Simulation summary

1. Au1 Cs5 O2 Te1 [P4/mmm, tetragonal], -0.75% axial strain in the [001] direction: revTPSS theoretical energy gap 1.44 eV
2. Br6 K3 Sb1 [P21/c, monoclinic]: r2SCAN+rVV10 mean atomic volume 34.6 Å^3/atom
3. Rb2MnSnI6 (rubidium manganese tin iodide) [R-3, rhombohedral]: HSE06 theoretical energy gap 2.43 eV
4. Cs1 Gd1 S4 Si1(001) surface [P212121, orthorhombic]: r²SCAN r2SCAN-calculated energy of nondissociative adsorption of H2 -0.05 eV